Calculated properties

Calculations on Hf<sub>3</sub>O<sub>3</sub>N<sub>2</sub> in No. 8 (at a temperature of 600 K) with r²SCAN yield a median free path (heat carriers) of 50 nm, a median speed (heat carriers) of 2.8 km/s and a median lifetime (heat carriers) of 15 ps. With r²SCAN, we obtain for SiP<sub>2</sub>O<sub>7</sub> in No. 14 (at a temperature of 600 K) a median free path (heat carriers) of 26 nm, a median speed (heat carriers) of 5.0 km/s and a median lifetime (heat carriers) of 4.2 ps. With r2SCAN+rVV10, we obtain for Sr<sub>3</sub>InP<sub>3</sub> in No. 62 (at a temperature of 600 K) a median free path (heat carriers) of 11 nm, a median speed (heat carriers) of 2.1 km/s and a median lifetime (heat carriers) of 5.4 ps. With r²SCAN, we obtain for Na<sub>6</sub>ZnS<sub>4</sub> in No. 186 (at a temperature of 300 K) a median free path (heat carriers) of 18 nm, a median speed (heat carriers) of 2.4 km/s and a median lifetime (heat carriers) of 5.6 ps. Calculations on Mg<sub>2</sub>GaPN<sub>4</sub> in No. 31 (at a temperature of 300 K) with r²SCAN yield a median free path (heat carriers) of 220 nm, a median speed (heat carriers) of 4.7 km/s and a median lifetime (heat carriers) of 40 ps. Calculations on BiCoSeO6 in P-31c (at 300 K) with r2SCAN+U yield a median free path (heat carriers) of 13 nm, a median speed (heat carriers) of 2.5 km/s and a median lifetime (heat carriers) of 8.9 ps. Calculations on Ca2GaGeN in P21/m (at 300 K) with r²SCAN yield a median free path (heat carriers) of 43 nm, a median speed (heat carriers) of 2.9 km/s and a median lifetime (heat carriers) of 13 ps. With r²SCAN, we obtain for TlIn<sub>3</sub>S<sub>5</sub> in No. 12 (at a temperature of 300 K) a median free path (heat carriers) of 2.8 nm, a median speed (heat carriers) of 1.4 km/s and a median lifetime (heat carriers) of 2.1 ps. With r²SCAN, we obtain for CaSO<sub>3</sub> in No. 14 (at a temperature of 600 K) a median free path (heat carriers) of 5.9 nm, a median speed (heat carriers) of 3.1 km/s and a median lifetime (heat carriers) of 1.8 ps. Calculations on rhombohedral YOF in No. 166 (at a temperature of 300 K) with r²SCAN yield a median free path (heat carriers) of 20 nm, a median speed (heat carriers) of 3.5 km/s and a median lifetime (heat carriers) of 5.5 ps. Calculations on Ba<sub>4</sub>Cu<sub>3</sub>SnO<sub>9</sub> in No. 223 (at a temperature of 300 K) with r²SCAN yield a median free path (heat carriers) of 26 nm, a median speed (heat carriers) of 2.7 km/s and a median lifetime (heat carriers) of 7.3 ps. Calculations on Pr<sub>2</sub>Sn<sub>2</sub>O<sub>7</sub> pyrochlore (at a temperature of 300 K) with r²SCAN yield a median free path (heat carriers) of 100 nm, a median speed (heat carriers) of 3.4 km/s and a median lifetime (heat carriers) of 29 ps. With r²SCAN, we obtain for Be2TeS in I-42d (at 600 K) a median free path (heat carriers) of 120 nm, a median speed (heat carriers) of 3.1 km/s and a median lifetime (heat carriers) of 41 ps. With r²SCAN, we obtain for CoSbS3 in Pnma (at 300 K) a median free path (heat carriers) of 13 nm, a median speed (heat carriers) of 2.3 km/s and a median lifetime (heat carriers) of 6.2 ps. With r²SCAN, we obtain for BiAlPt2Zr2 in I-42d, no. 122 (at 600 K) a median free path (heat carriers) of 60 nm, a median speed (heat carriers) of 2.3 km/s and a median lifetime (heat carriers) of 21 ps. With r²SCAN, we obtain for La<sub>3</sub>CuO<sub>6</sub> in No. 10 (at a temperature of 600 K) a median free path (heat carriers) of 13 nm, a median speed (heat carriers) of 2.9 km/s and a median lifetime (heat carriers) of 4.3 ps. Calculations on MgSb<sub>2</sub>Te<sub>4</sub> in No. 166 (at a temperature of 300 K) with r2SCAN+rVV10 yield a median free path (heat carriers) of 14 nm, a median speed (heat carriers) of 1.5 km/s and a median lifetime (heat carriers) of 9.6 ps. Calculations on ThRb2F6 in P-62m, no. 189 (at 300 K) with r²SCAN yield a median free path (heat carriers) of 6.5 nm, a median speed (heat carriers) of 1.9 km/s and a median lifetime (heat carriers) of 3.7 ps. With r²SCAN, we obtain for Y<sub>2</sub>SiO<sub>5</sub> in No. 14 (at a temperature of 600 K) a median free path (heat carriers) of 4.7 nm, a median speed (heat carriers) of 3.3 km/s and a median lifetime (heat carriers) of 1.4 ps. With r²SCAN, we obtain for AgGaGeS4 in I-4 (at 600 K) a median free path (heat carriers) of 21 nm, a median speed (heat carriers) of 2.0 km/s and a median lifetime (heat carriers) of 8.9 ps. Calculations on Ba4PdTi2O10 in Cmce (at 600 K) with r²SCAN yield a median free path (heat carriers) of 3.3 nm, a median speed (heat carriers) of 2.4 km/s and a median lifetime (heat carriers) of 1.8 ps. With r2SCAN+U+rVV10, we obtain for CoMn5O12 in C2/m (at 600 K) a median free path (heat carriers) of 31 nm, a median speed (heat carriers) of 5.2 km/s and a median lifetime (heat carriers) of 5.7 ps. With r²SCAN, we obtain for Sc<sub>2</sub>Zr<sub>3</sub>Fe<sub>2</sub> in No. 12 (at a temperature of 300 K) a median free path (heat carriers) of 15 nm, a median speed (heat carriers) of 2.1 km/s and a median lifetime (heat carriers) of 7.1 ps. Calculations on CaPdSeO<sub>6</sub> in No. 149 (at a temperature of 600 K) with r²SCAN yield a median free path (heat carriers) of 17 nm, a median speed (heat carriers) of 3.4 km/s and a median lifetime (heat carriers) of 5.3 ps.